r²SCAN+rVV10 gives tetragonal Pt3Ge(112) on top of tetragonal Si3Ge(112) [diamond structure (110)] (remark: this method failed a lab check: work of separation) a work of separation of 3.29 J/m².
r²SCAN+rVV10 gives P-3m1 Zr5Te6(11-20) on P21/m Nb2Se3(10-1) a work of separation of 1.11 J/m², a shortest distance across of 2.71 Å and a contact potential of -1.18 eV.
r²SCAN+rVV10 gives orthorhombic ScGe(111) on top of hexagonal CdS(10-10) (remark: this method failed a lab check: work of separation) a work of separation of 0.96 J/m².
r²SCAN+rVV10 gives P42/mnm GeO2(100) on I-42d SiO2(110) a work of separation of 0.80 J/m², a shortest distance across of 1.66 Å and an interface dipole of 0.05 eV.
r²SCAN+rVV10 predicts that tetragonal ZnSnAs2(110) on top of cubic GaAs(110) has a work of separation of 1.63 J/m², a shortest distance across of 2.42 Å and an interface dipole of -0.0188 eV.
r²SCAN+rVV10 predicts that monoclinic SrBi2O4(100) on top of orthorhombic GeSe(001) has a work of separation of 0.20 J/m², a shortest distance across of 3.40 Å and an interface dipole of -0.27 eV.
r²SCAN+rVV10 gives orthorhombic Sr2Sn(001) on top of cubic TlBr(100) a work of separation of 0.97 J/m² and a shortest distance across of 2.94 Å.
r²SCAN+rVV10 gives tetragonal AlInAs2(100) [zincblende (110)] on top of cubic ScNiSb(110) a work of separation of 2.06 J/m², a shortest distance across of 2.45 Å and an interface dipole of 0.309 eV.
r²SCAN+rVV10 predicts that tetragonal FePt(001) on top of hexagonal GaN(11-20) (remark: this method failed a lab check: work of separation) has a work of separation of 2.36 J/m².
r²SCAN+rVV10 predicts that C15 LuIr2(110) on top of bcc V(110) has a work of separation of 5.41 J/m², a shortest distance across of 2.33 Å and a contact potential of -0.17 eV.